Sr2RhIrO6 in C2/m by r2SCAN → logarithmic volume derivative of the magnetic moment 0.08, bulk modulus 164 GPa